DFT results

tetragonal SeMoO6 in P4/mmm
functional: PET-MAD-S 1.6 (machine-learned potential)
unit cell volume: 100.4 Å³
number of atoms in the cell: 8